Simulation summary

r²SCAN predicts that cubic perovskite SrTcO3 has a magnetic moment of 0.00 μB per formula unit. revPBE gives Mn6Mg2CN in P4/mmm, No. 123 a magnetic moment of 12.34 μB per formula unit. r²SCAN gives ZrO2 in Cmcm, No. 63 a magnetic moment of 0.00 μB per formula unit. HSE gives BaGeSi5N8 in Cm, No. 8 a magnetic moment of 0.00 μB per formula unit. PBEsol+SOC gives FeCo5 in P-62m, No. 189 a magnetic moment of 10.15 μB per formula unit. r2SCAN+rVV10 gives MgIn4 in I4/mmm, No. 139 a magnetic moment of 0.00 μB per formula unit. r2SCAN+U gives Li2TlFeF6 in R-3, No. 148 (remark: the magnetic order is undecided) a magnetic moment of 0.00 μB per formula unit. r²SCAN gives YMgGe in Pnma a magnetic moment of 0.58 μB per formula unit. HSEsol predicts that CsK2Zn3As3 in P-62m, No. 189 has a magnetic moment of 0.00 μB per formula unit. r2SCAN+U predicts that Y15ScMo16O48 in Cm, No. 8 has a magnetic moment of 0.00 μB per formula unit. r²SCAN predicts that MgMo2N3 in P63/mmc, No. 194 has a magnetic moment of 0.00 μB per formula unit. GGA-PBE predicts that Zr2Rh in I4/mcm has a magnetic moment of 0.00 μB per formula unit. r2SCAN+U predicts that Cs16Li16Co7O28(CO4) in P1 (remark: the magnetic order is undecided) has a magnetic moment of 5.00 μB per formula unit. r²SCAN predicts that Pd2AgAu2 in Cmmm, No. 65 has a magnetic moment of 0.00 μB per formula unit. r2SCAN+U gives Ni(VO)2(PO4)2 in P21/c, No. 14 a magnetic moment of 0.00 μB per formula unit. r²SCAN predicts that GeF3 in P-1 has a magnetic moment of 0.00 μB per formula unit. r2SCAN+rVV10 predicts that KAgSe2 in P4/mbm has a magnetic moment of 0.00 μB per formula unit. r²SCAN gives RbAgO in I4/mmm, No. 139 a magnetic moment of 0.00 μB per formula unit. r2SCAN+U predicts that Y3NiO6 in P21/c, No. 14 (remark: the magnetic order is undecided) has a magnetic moment of 1.0 μB per formula unit. WC predicts that MnNiIrSn in Pmmm (remark: another spin order may be lower) has a magnetic moment of 4.03 μB per formula unit. r2SCAN+rVV10 predicts that C4H8S2 in P-1, No. 2 has a magnetic moment of 0.00 μB per formula unit. r2SCAN+rVV10 gives Ba5Ru2O9I2 in P63/mmc, No. 194 a magnetic moment of 0.00 μB per formula unit. r2SCAN0 predicts that KTaF6 in P312, No. 149 has a magnetic moment of 0.00 μB per formula unit. HSE predicts that Pb3(BO3)2 in C2/m, No. 12 has a magnetic moment of 0.00 μB per formula unit.